Simulation summary

Q: What does r2SCAN give for YCoC2 (space group Cc)?
A: The resistivity times mean free path along worst axis is 192 ×10⁻¹⁶ Ω m².

Task: estimate the r2SCAN result for trigonal Zn4Au9Ag2 (space group P-3m1, trigonal).
Answer: unscreened plasma energy of free electrons 7.06 eV, least unscreened plasma energy over polarisations 6.41 eV, plasmonic quality −ε1/ε2 at 633 nm 2.1, sunlight absorbed by an opaque piece 17 %, daylight through a 10 nm film 37 % and width of hyperbolic range 0.00 eV